Computed values

Crystal & Symmetry & Theory & Unit cell volume [Å³] & Number of formula units Z \\
\hline
Pd7Au5 & C2/m & MACE-MPA-0 (machine-learned potential) & 398.4 & 2 \\